DFT results

r2SCAN, for the best-conducting or the mean polarisation run on CaMg₆Zn₃ (P6₃mc) finished: energy of the lowest plasmon for the best-conducting or the mean polarisation = 11.30 eV
r2SCAN+rVV10, for the best-conducting or the mean polarisation run on Ge₂SbO₆ (P4₂/mnm) finished: energy of the lowest plasmon for the best-conducting or the mean polarisation = 1.40 eV